First-principles data

Q: What does r2SCAN meta-GGA give for TiFeIrAl intermetallic in F-43m?
A: The SOC-corrected cohesive energy is 5.59 eV per atom.

Q: What does r2SCAN meta-GGA give for ZnHf(SO4)3 in R3c?
A: The SOC-corrected cohesive energy is 4.86 eV per atom.

Task: estimate the r²SCAN+rVV10 result for C18H20Cl6N2O2Pt in P-1.
Answer: SOC-corrected cohesive energy 4.67 eV per atom

Task: estimate the r2SCAN meta-GGA result for PtRuO4 in Cmmm.
Answer: SOC-corrected cohesive energy 4.71 eV per atom